Computed values

Q: What does DFT (LDA) give for rock-salt TiC (Fm-3m)?
A: The unit cell volume is 77.14 Å³ and the number of formula units Z is 4.

Task: estimate the hybrid DFT (HSE06) result for trigonal BaPbWO$_6$ (P312).
Answer: unit cell volume 147.9 Å³ and number of formula units Z 1

Q: What does WC give for Hf3Ti2W (Cmmm)?
A: The unit cell volume (12 atoms) is 225.9 Å³.

Task: estimate the r²SCAN+rVV10 result for hexagonal W$_5$B$_{21}$ (P6$_3$/m).
Answer: unit cell volume 440.4 Å³, number of atoms in the cell 52 and volume per atom 8.470 Å³

Q: What does DFT (r2SCAN) give for tetragonal CaTl$_2$Bi$_2$ (I4/mmm)?
A: The unit cell volume (Z = 2) is 337.2 Å³.

Task: estimate the DFT (r2SCAN) result for orthorhombic TaNb$_2$VN$_4$ (Pmm2).
Answer: unit cell volume (8 atoms) 82.37 Å³

Task: estimate the optB88-vdW result for monoclinic NaCeP$_2$Se$_6$ (P2$_1$/c).
Answer: unit cell volume 1028 Å³, number of formula units Z 4 and volume per atom 25.70 Å³

Q: What does EAM (force field) give for monoclinic Pd$_2$AgAu (P2/m)?
A: The unit cell volume is 62.87 Å³ and the number of formula units Z is 1.

Q: What does r²SCAN+rVV10 give for orthorhombic Ba$_3$YBi$_3$ (Cmce)?
A: The unit cell volume (Z = 8) is 2480 Å³.

Task: estimate the PET-OMat-S (machine-learned potential) result for rhombohedral PbAl$_4$ (R$\bar{3}$m).
Answer: unit cell volume (hexagonal axes, 15 atoms) 310.3 Å³

Task: estimate the BLYP result for rhombohedral InBiTe$_2$ (R$\bar{3}$m).
Answer: unit cell volume (hexagonal axes, 12 atoms) 466.6 Å³ and volume per atom 38.88 Å³

Task: estimate the DFT (r2SCAN) result for monoclinic Sr$_3$RhO$_6$ (C2/m).
Answer: unit cell volume (Z = 2) 293.0 Å³ and volume per atom 14.65 Å³

Q: What does DFT (r2SCAN) give for Sr3Mg2Zn (P4/mmm)?
A: The unit cell volume (6 atoms) is 205.1 Å³ and the volume per atom is 34.18 Å³.

Q: What does SevenNet-l3i5 (machine-learned potential) give for Ru2AlSi (Fm-3m)?
A: The unit cell volume is 207.7 Å³ and the number of atoms in the cell is 16.

Task: estimate the PET-MAD-S 1.6 (machine-learned potential) result for monoclinic PdAg$_3$Cu$_2$Sn$_2$ (Pm).
Answer: unit cell volume 134.5 Å³, number of formula units Z 1 and volume per atom 16.82 Å³

Q: What does SCAN+rVV10 give for SrCdO2 (P3_121)?
A: The unit cell volume is 214.1 Å³, the number of atoms in the cell is 12 and the volume per atom is 17.85 Å³.

Q: What does PET-OMat-S (machine-learned potential) give for rhombohedral Li$_2$Sn$_2$C$_3$ (R3m)?
A: The unit cell volume (hexagonal axes) is 301.7 Å³ and the number of formula units Z is 3.

Q: What does r²SCAN+rVV10 give for cubic ReSeS (F$\bar{4}$3m)?
A: The unit cell volume (48 atoms) is 898.1 Å³.

Task: estimate the DFT (r2SCAN) result for Sr2ZnGeS5 (P2_1/c).
Answer: unit cell volume 866.2 Å³, number of formula units Z 4 and volume per atom 24.06 Å³

Q: What does AM05 give for rhombohedral Hg$_5$S$_2$Se$_2$Te (R3m)?
A: The unit cell volume (hexagonal axes) is 868.4 Å³ and the number of atoms in the cell is 30.

Q: What does PET-OMat-S (machine-learned potential) give for monoclinic ZnHg$_4$Se$_2$Te$_3$ (C2/m)?
A: The unit cell volume is 532.0 Å³ and the number of formula units Z is 2.

Q: What does PET-OMat-S (machine-learned potential) give for orthorhombic Zr$_2$TiPt$_4$Si$_4$ (Immm)?
A: The unit cell volume (22 atoms) is 357.6 Å³.

Task: estimate the DFT (LDA) result for tetragonal Mg$_2$Cd$_2$ZnSe$_5$ (I$\bar{4}$m2).
Answer: unit cell volume 505.3 Å³ and number of formula units Z 2

Task: estimate the DFT (PBE) result for ErNi2Sn (P6_3/mmc).
Answer: unit cell volume (Z = 6) 414.5 Å³